First-principles data

L10 PdPt was studied in DFT-r2SCAN, where its reflectance (450 nm) equals 70 %, its reflectance (550 nm) equals 75 %, its reflectance (633 nm) equals 78 % and its reflectance (650 nm) equals 79 %. Within DFT-r2SCAN, Au3GeSb2 (I4/mmm) is found to have a formation energy of 0.1 eV/atom. Sr2PbMnBr8 (P2/m, monoclinic) was studied in r2SCAN+U+rVV10 shifted to the HSE06 gap, where its refractive index at 589 nm (at 40° from a) equals 1.92, its refractive index at 589 nm (at 40° from c) equals 1.96 and its refractive index at 589 nm (along b) equals 2.01. Within r2SCAN+U, NaNiTc2O8 (C2/m, monoclinic) is found to have a volume of 14 Å³/atom. Within r2SCAN+rVV10, orthorhombic Nd2S3 (100) on orthorhombic LaAsTe (001) is found to have a work of separation of 0.909 J/m², a shortest distance across of 3.02 Å and an interface dipole of 0.580 eV. VWRhPd (Pmmm, orthorhombic) was studied in DFT-HSE06 (remark: without LO-TO splitting), where its highest zone-center phonon equals 256 cm-1. Within r2SCAN+rVV10, I4/mmm Ca2ZnN2(001) on F-43m BN(110), fit 2 is found to have a work of separation of 0.613 J/m², a shortest distance across of 2.77 Å and an interface dipole of -1.80 eV. Within r2SCAN+U, ZnUSbO6 (P-31c, trigonal) is found to have a mean Bader basin volume (Zn) of 8.6 Å³, a mean Bader basin volume (U) of 15.5 Å³, a mean Bader basin volume (Sb) of 8.8 Å³ and a mean Bader basin volume (O) of 13.0 Å³. Within PET-OMat-S (machine-learned potential), CaTi2Pt2 (I4/mmm, tetragonal) is found to have an elastic constant C44 of 34.14 GPa, a Poisson's ratio (Hill average) of 0.352, a longitudinal speed of sound in a polycrystal of 4.261 km/s, a transverse speed of sound in a polycrystal of 2.035 km/s and an elastic Debye temperature of 249.4 K. Within DFT-PBEsol, CsNO2 (Amm2, orthorhombic) is found to have a lowest optical phonon at the zone centre (negative if imaginary) of 64.65 cm⁻¹. Within DFT-r2SCAN, Ti3BO (Cmcm) is found to have a bulk modulus of 206 GPa. Within r2SCAN+rVV10, Nb3Mo2VC2N4 (Cm, monoclinic) is found to have a density of states within about 0.4 eV of the Fermi level of 0.383 states/eV per atom.